DFT results

## ruthenium tetraphosphide (C2/c)
DFT (r2SCAN) results
unit-cell volume: 1241 Å³
number of atoms in the cell: 80
volume per atom: 15.51 Å³

## Ag2InBSe4 (I-4)
r2SCAN+rVV10 results
volume of the unit cell (Z = 2): 369.8 Å³